Calculated properties

Q: What does G0W0@r2SCAN give for MgAlSiP3 [Cc]?
A: The computed spin-orbit-corrected G0W0 minimum direct gap is 2.47 eV and the computed minimum direct gap minus fundamental gap from G0W0 with spin-orbit coupling is 0.14 eV.

Task: estimate the G0W0@r2SCAN (with r2SCAN's spin-orbit coupling added) result for RbLaS2 [No. 166].
Answer: computed spin-orbit-corrected G0W0 minimum direct gap 4.35 eV and computed minimum direct gap minus fundamental gap from G0W0 with spin-orbit coupling 0.27 eV

Q: What does G0W0@r2SCAN (with r2SCAN's spin-orbit coupling added) give for beta-tantalum oxynitride [No. 14]?
A: The computed spin-orbit-corrected G0W0 minimum direct gap is 3.21 eV and the computed minimum direct gap minus fundamental gap from G0W0 with spin-orbit coupling is 0.17 eV.

Task: estimate the G0W0@r2SCAN (with r2SCAN's spin-orbit coupling added) result for Y2SeS2 [No. 62].
Answer: computed spin-orbit-corrected G0W0 minimum direct gap 1.74 eV and computed minimum direct gap minus fundamental gap from G0W0 with spin-orbit coupling 0.00 eV

Task: estimate the G0W0@r2SCAN (with r2SCAN's spin-orbit coupling added) result for tricalcium tungstate (Ca3WO6) [No. 14].
Answer: computed spin-orbit-corrected G0W0 minimum direct gap 5.45 eV and computed minimum direct gap minus fundamental gap from G0W0 with spin-orbit coupling 0.22 eV